Na2CuP (Cmcm, #63)
functional: PBEsol, with the gap widened to HSE06's
high-frequency dielectric constant with the band gap corrected to the HSE06 value: 7.8
static relative permittivity εr with the bandgap opened to match HSE06: 13.5

BePo (F-43m, #216)
functional: PBEsol, with the gap widened to HSE06's
high-frequency dielectric constant with the band gap corrected to the HSE06 value: 8.3
static relative permittivity εr with the bandgap opened to match HSE06: 9.2